Simulation summary

r2SCAN+rVV10 run on Cs2Li2ThSe4 (space group C2/m) finished: calculated VBM–CBM gap = 2.39 eV
r2SCAN run on Ca2ZrSnN4 (space group P2/m, no. 10) finished: high-frequency dielectric constant ε_∞ = 7.59, ionic dielectric constant = 50.9, index of refraction (n) = 2.75, optical anisotropy Δn = 0.350, reflectance R (hν < E_g) = 0.218, α_e = 17.4 Å³ per formula unit
r2SCAN+rVV10 run on C12H12CdI2N6 (space group P-1, no. 2) finished: stiffness matrix element C24 = 0.7 GPa, stiffness matrix element C25 = 0.4 GPa, stiffness matrix element C26 = -5.7 GPa, stiffness matrix element C34 = 3.5 GPa, stiffness matrix element C35 = 6.6 GPa, stiffness matrix element C36 = -2.3 GPa
r2SCAN + SOC run on Ti5NbCo6 (space group Immm) finished: magnetocrystalline anisotropy constant = 0.045 MJ/m³, magnetic anisotropy field H_K = 0.24 T, magnetic hardness parameter κ = 0.51, theoretical maximum energy product = 43 kJ/m³, spin-only magnetisation = 0.47 T
r2SCAN run on Ba3ZnTiWO9 (space group P6_3mc, no. 186) (remark: signs depend on the cell's orientation) finished: ionic contribution to the electro-optic coefficient r33 = 1.55 pm/V, ionic contribution to the electro-optic coefficient r51 = -0.20 pm/V, ionic contribution to the electro-optic coefficient r13 = 0.09 pm/V
r2SCAN+rVV10 run on Ca3BiN (100) on top of Sr4As2O (001) finished: work of separation = 0.969 J m⁻², shortest nearest-neighbor distance across the interface = 2.36 Å, interface dipole (ID) = 0.116 eV
r2SCAN run on ZrZn4 (space group Fm-3m, no. 225) (remark: metallic, and in good metals electrons carry most of the heat) finished: bulk modulus divided by modulus of rigidity = 1.72, longitudinal wave velocity = 4.87 km s⁻¹, S-wave velocity V_S = 2.79 km s⁻¹, average elastic wave velocity v_m = 3.10 km s⁻¹, T_Debye = 369 K, minimum phonon thermal conductivity = 0.93 W/m·K
r2SCAN run on rubidium hydroxide (RbOH) (space group Cmc2_1, no. 36), (010) face, top layer H, then O, from the bulk band edges finished: E_vac − E_VBM = 3.89 eV
r2SCAN+rVV10 run on PtInTe4 (space group C2/m, no. 12) finished: energy of exfoliation = 27.4 meV Å⁻², exfoliation energy per atom = 137 meV per atom, rigid-layer exfoliation energy = 37.5 meV Å⁻², exfoliation energy relative to a lower-energy bulk stacking = 31.7 meV Å⁻², single-layer electronic density of states at the Fermi energy = 0.26 per eV per atom
rVV10 run on Nb3S2 (space group I4/mmm, no. 139) finished: density of states within about 0.2 eV of the Fermi energy = 0.480 states/eV per atom, VRH shear modulus G = 51.53 GPa, E_VRH = 126.1 GPa, second-order elastic constant C11 = 294.7 GPa, second-order elastic constant C12 = 97.67 GPa, second-order elastic constant C13 = 20.46 GPa
r2SCAN+rVV10 run on AgTcBr5 (space group C2/c, no. 15) finished: electron band mass = 1.10 m0
MACE-MPA-0 (machine-learned potential) run on V2MoO8 (space group C2, no. 5) finished: elastic Debye temperature θ_D = 390.2 K
r2SCAN run on Nb12RhSn3 (space group Pmmm, no. 47) finished: optical absorption per unit volume of a small spherical particle in water between 400 and 700 nm = 12 μm²/μm³, optical absorption per unit volume of a small spherical particle in water between 700 and 1350 nm = 3.3 μm²/μm³
r2SCAN run on V4InGeN2 (space group P-6m2, no. 187) finished: average volume per atom = 12.7 Å3/atom
r2SCAN run on Y3MgAg4 (space group P4/mmm, no. 123) finished: Fermi-level density of states = 0.67 per eV per atom
r2SCAN run on GdSi/CdSe (000-1) finished: interfacial energy = -0.86 J m⁻²
r2SCAN run on Ti3AgN (space group Cmcm) finished: (ρλ)_max (worst transport axis) = 23.1 ×10⁻¹⁶ Ω m²
r2SCAN + SOC run on silicon dioxide (SiO2) (space group P2_12_12_1, no. 19) finished: r²SCAN energy gap with spin-orbit interaction = 6.34 eV; vs measured: SiO2 (amorphous, fused silica): band gap = 9.0 eV (298 K)
HSE06 run on Ru2Cl5I (space group Amm2), Mn substituting for Ru, 1 in 8 (remark: doubtful: the cells may be in different spin or electronic states, so their differences needn't come from the stated change) finished: density of states within about 0.4 eV of the Fermi energy = 0.100 states/eV per atom
r2SCAN+U run on Sr2FeVO6 (space group P4/mmm) finished: bulk modulus B = 166 GPa
r2SCAN+rVV10 run on CsAgMoS4 (space group P2, no. 3) finished: calculated VBM–CBM gap = 0.55 eV
r2SCAN+D4 run on molybdenite (molybdenum(IV) sulfide) (space group P6_3/mmc, no. 194) finished: bulk modulus B = 55 GPa; vs measured: bulk modulus = 53.4 GPa
PBEsol run on Ba2Ca2O2SeTe (space group P3m1, no. 156) finished: direction-averaged hole mass m_h (harmonic mean) = 0.812 m0, VRH shear modulus G = 17.01 GPa, E_VRH = 45.20 GPa, second-order elastic constant C11 = 62.49 GPa, second-order elastic constant C12 = 34.03 GPa
r2SCAN + SOC run on CdP2 (space group Pna21) finished: Seebeck tensor component S_aa at 900 K without doping = 73 uV/K, intrinsic S_bb(900 K) = -114 uV/K, Seebeck coefficient S_c of the undoped material at 900 K = -281 uV/K
HSE06 run on ordered CdTe0.5Se0.5 (space group I-42d, no. 122), N atom occupying a Se lattice site finished: (0/-1) level relative to the valence band maximum = 0.05 eV, (0/-1) level's depth below the conduction band minimum = 1.42 eV
r2SCAN run on Cu3Au3Nb2Te8 (space group R3m, no. 160), temperature: 300 finished: c-axis phonon thermal conductivity κ_ph at T = 300 K (Boltzmann transport equation, r²SCAN meta-GGA) = 2.07 W/m·K
r2SCAN run on Sc6AsP5 (space group C2/m, no. 12) finished: formation energy from the elements = -1.67 eV/atom
r2SCAN + SOC run on aluminium monoxycarbide (Al2CO) (space group R-3m, no. 166) (remark: The undoped crystal's own electrons and holes change the coefficient by 10 μV/K or more up to 10¹⁸ per cm³ at 900 K, and the second set's often at heavier doping and lower temperature too. Those values hang on the gap, and on giving electrons and holes the same relaxation time. r2SCAN usually makes a gap too narrow. HSE06 gives these bands a gap of 1.76 eV) finished: ratio of a-axis electrical conductivity to relaxation time at 900 K without doping = 0.0046 ×10¹⁸ per Ω m s, intrinsic electrical conductivity in the c direction divided by the relaxation time at 900 K = 0.0050 ×10¹⁸ per Ω m s
r2SCAN with HSE06 band edges run on Sr2BiV3O11 (space group P-1), La on Sr's site, site 2i at 0.15 0.25 0.48 (remark: further charges may be stable) finished: number of unpaired electrons per defect of charge +1 = 0.00, number of unpaired electrons per defect of charge 0 = 1
r2SCAN+rVV10 run on Cs2LaCuCl6 (space group Fm-3m, no. 225) finished: hull distance = 52 meV per atom, E_coh = 3.97 eV/atom, density ρ = 3.85 g/cm³
HSE06 run on Al2Si2O7 (space group C2/m, no. 12) finished: formation energy from the elements = -2.94 eV/atom; vs measured: Al2Si2O7 (metakaolinite): formation enthalpy = -792.7 kcal/mol, or -3.125 eV/atom (298 K)
HSE06 run on RbCu2VS4 (space group Ama2, no. 40), vacancy on the vanadium sublattice (remark: further charges may be stable) finished: (+1/0) level relative to the valence band maximum = 0.32 eV, (+1/0) level's depth below the conduction band minimum = 1.83 eV, (0/-1) level relative to the valence band maximum = 1.42 eV, (0/-1) level's depth below the conduction band minimum = 0.73 eV